First-principles data

| crystal | symmetry | system | method | remark | result |
|---|---|---|---|---|---|
| orthorhombic Au6 In1 Pd1 | Amm2, orthorhombic | - | r²SCAN | - | plasma energy 6.79 eV; root-mean-square Fermi velocity 10.0 ×10⁵ m/s; λ × ρ$_0$ 11.4 ×10⁻¹⁶ Ω m²; minimum plasma energy ħω_p 5.89 eV; maximum plasma frequency 7.63 eV; ρ × λ (best axis) 9.54 ×10⁻¹⁶ Ω m² |
| tetragonal B1 Ru6 Sc1 Ti1 | P4/nmm, tetragonal | - | r²SCAN | doubtful: two programs disagree under PBEsol | index of refraction at 589 nm 4.548 |
| trigonal H8 La1 Mg2 Mn1 | P$\bar{3}$m1, trigonal | - | r²SCAN | - | theoretical smallest direct gap 1.49 eV |
| cubic O8 Te3 Zr1 | Ia$\bar{3}$, cubic | - | r²SCAN | has imaginary modes | electronic part of the relative permittivity (ε$_{el}$) 4.35; refractive index n 2.09; refractive index anisotropy (Δn) 0.000; below-gap reflectance 0.124; α$_e$ 23.3 Å³ per formula unit; highest polar longitudinal optical phonon frequency 816 cm⁻¹ |
| orthorhombic Fe11 Mo1 Sm1 | Imm2, orthorhombic | (110) face | r²SCAN | - | surface formation energy 2.2 J/m2 |
| R-3c TeO3(11-20) on P42/mnm MnO2(100) | - | - | r2SCAN+rVV10 with HSE06 band edges | - | hole barrier from TeO$_3$ into MnO$_2$ -1.53 eV; electron barrier from MnO$_2$ into TeO$_3$ -0.160 eV |
| monoclinic Cu1 Pd1 Rb1 Se5 | P2$_1$/m, monoclinic | - | r2SCAN with spin–orbit coupling | The undoped crystal's own electrons and holes change the coefficient by 10 μV/K or more up to 10¹⁸ per cm³ at 900 K, and the second set's often at heavier doping and lower temperature too. Those values hang on the gap, and on giving electrons and holes the same relaxation time. r2SCAN usually makes a gap too narrow. HSE06 gives these bands a gap of 1.75 eV | Seebeck coefficient α at 600 K without doping -48 uV/K; Seebeck coefficient α at 900 K without doping -94 uV/K |
| MgZn2Te3 | Cc | (010) surface, ending in MgZnTe2 over MgZnTe2, from the bulk band edges | HSE06 | - | surface ionization energy 5.8 eV |